DFT results

When cubic TiCu₇ (Fm-3m) is calculated with r2SCAN, the volume of the unit cell is 390.7 Å³, the number of formula units Z is 4 and the volume per atom is 12.21 Å³.
When monoclinic Ti₅Al₁₁ (C2/m) is calculated with r2SCAN, the volume of the unit cell (Z = 2) is 502.4 Å³.
We ran PBEsol on tetragonal Hg₄SSeTe₂ (P-42m) and found that its volume of the unit cell is 246.5 Å³ and its number of formula units Z is 1.
We ran PET-OMat-S (machine-learned potential) on Co3Si2 (P-6m2) and found that its volume of the unit cell (5 atoms) is 59.33 Å³ and its volume per atom is 11.87 Å³.
When delta-MoN (P63mc) is calculated with PET-OMat-S (machine-learned potential), the volume of the unit cell (Z = 8) is 161.8 Å³.
When tetragonal In₂GaAsSb₂ (P-4m2) is calculated with LDA, the volume of the unit cell is 356.2 Å³, the number of atoms in the cell is 12 and the volume per atom is 29.69 Å³.
When orthorhombic KLaCu₂Sb₂S₆ (Pmn2₁) is calculated with r2SCAN, the volume of the unit cell is 573.1 Å³ and the number of formula units Z is 2.
When orthorhombic PuSBr (Pmmn) is calculated with r²SCAN+rVV10, the volume of the unit cell (6 atoms) is 180.3 Å³ and the volume per atom is 30.05 Å³.